{"formula": "triclinic Li₂Mo₃S₄ (lithium molybdenum sulfide)", "sg": "No. 1", "xc": "r²SCAN", "molybdenum 4d occupation number per atom": 5.2, "VBM-referenced center of mass of the occupied Mo 4d partial DOS [eV]": -2.54, "sulfur 3p occupation number per atom": 4.7, "VBM-referenced center of mass of the occupied S 3p partial DOS [eV]": -3.95}